According to DFT-r2SCAN, SrPd₄Au₈ (space group I4/mmm) has a mean Bader charge (Sr) of 1.50 e, a mean Bader charge (Pd) of -0.03 e and a mean Bader charge (Au) of -0.17 e.
At the r2SCAN+rVV10 level, BaAu₆Bi₂ (space group Immm) shows a mean Bader charge (Ba) of 1.40 e, a mean Bader charge (Au) of -0.44 e and a mean Bader charge (Bi) of 0.61 e.
At the DFT-r2SCAN level, KCdAsO₄ (space group R-3) shows a mean Bader charge (K) of 0.88 e, a mean Bader charge (Cd) of 1.38 e, a mean Bader charge (As) of 2.78 e and a mean Bader charge (O) of -1.26 e.
At the DFT-r2SCAN level, Cr₄RuIr (space group F-43m) shows a mean Bader charge (Cr) of 0.43 e, a mean Bader charge (Ru) of -0.54 e and a mean Bader charge (Ir) of -1.18 e.